DFT results

When V2MoRu [Fm-3m] is calculated with PET-OMAD-S (machine-learned potential), the longitudinal speed of sound in a polycrystal is 6.490 km/s, the transverse speed of sound in a polycrystal is 3.473 km/s and the elastic Debye temperature is 485.1 K.

When AgSc(SeO3)2 [Pnma] is calculated with r²SCAN, the field gradient Vzz (Ag) is 2.29 ×10²¹ V/m², the field gradient's asymmetry (Ag) is 0.78, the field gradient Vzz (Sc) is -1.43 ×10²¹ V/m², the field gradient's asymmetry (Sc) is 0.02, the quadrupole coupling size (Sc) is 7.61 MHz and the highest NQR line (Sc) is 1.63 MHz.

We ran r²SCAN on Tl4Pa3SbO12 [Im-3m] and found that its energy above hull is 34 meV/atom, its cohesive energy is 5.73 eV/atom, its density is 9.57 g/cm³ and its formation energy with spin-orbit coupling is -2.504 eV/atom.

When ErIr2Si2 [I4/mmm] is calculated with GGA-PBEsol, the lattice constant a is 4.038 Å and the lattice constant c is 9.907 Å.

When Ag3WBr2Cl6 [C2/m] is calculated with HSE, the calculated band gap is 0.15 eV.

We ran Boltzmann equation in r2SCAN on MgCdZn2Te4 [I-4] (temperature: 300) and found that its mean lattice thermal conductivity in r2SCAN at 300 K is 7.01 W/(m K), its lattice thermal conductivity in its worst direction at 300 K by the Boltzmann equation in r2SCAN is 6.70 W/(m K), its ratio of the best direction's lattice thermal conductivity to the worst's at 300 K by the Boltzmann equation in r2SCAN is 1.07, its mean width of the phonons, as a share of their frequency, at 300 K by the Boltzmann equation in r2SCAN is 1.09 % and its share of the lattice thermal conductivity that is tunnelling between modes at 300 K by the Boltzmann equation in r2SCAN is 1.01 %.

We ran r²SCAN on ScHf3Fe8 [R3m] and found that its field gradient Vzz (Sc) is 0.05 ×10²¹ V/m², its field gradient's asymmetry (Sc) is 0.00, its quadrupole coupling size (Sc) is 0.266 MHz and its highest NQR line (Sc) is 0.057 MHz.

We ran HSE on Cs2PdH4F10 [P21/c] and found that its calculated least direct gap is 4.41 eV and its calculated band gap with spin-orbit coupling is 4.35 eV.

We ran r2SCAN with HSE06 band edges on an yttrium-on-calcium antisite (Y_Ca) in CaY2S4 [Pnma] (Δμ at the growth limit of lowest defect ΔH_f) (remark: further charges may be stable) and found that its formation energy with Fermi level in mid gap is -1.23 eV.

When Rb2KNbOF5 [I4mm] is calculated with r²SCAN, the energy above hull is 27 meV/atom, the cohesive energy is 4.66 eV/atom and the density is 3.67 g/cm³.

We ran HSE06 + SOC on a ZnSe/Zn0.3125Mg0.6875S heterostructure on GaAs(001) and found that its electron barrier from the first layer into the second is 0.403 eV, its hole barrier from the first layer into the second is 1.212 eV, its calculated first layer's gap is 2.318 eV and its calculated second layer's gap is 3.933 eV.

When Zr2TaMn [P4mm] is calculated with r²SCAN, the bulk modulus is 134 GPa.

When interstitial H in PbTi2O6 [C2/m] (in equilibrium with the phases into which the crystal would decompose) is calculated with r2SCAN with HSE06 band edges, the formation energy with Fermi level in mid gap is -0.62 eV.

We ran r2SCAN+rVV10 with HSE06 band edges on V on Pb's site in alpha-PbO [P4/nmm] (remark: further charges may be stable) and found that its unpaired electrons (charge +2) is 1.

When MnGa2I4Br4 [C2/m] is calculated with r2SCAN+U+rVV10, the formation energy is -0.81 eV/atom.

We ran r²SCAN on LaEu3Al8 [R3m] and found that its electrons per atom (filled shells, La 5d) is 2.4, its band centre from the Fermi level (filled shells, La 5d) is -2.01 eV, its electrons per atom (filled shells, La 4f) is 0.2, its band centre from the Fermi level (filled shells, La 4f) is -1.18 eV, its electrons per atom (filled shells, Eu 5d) is 1.9 and its band centre from the Fermi level (filled shells, Eu 5d) is -2.33 eV.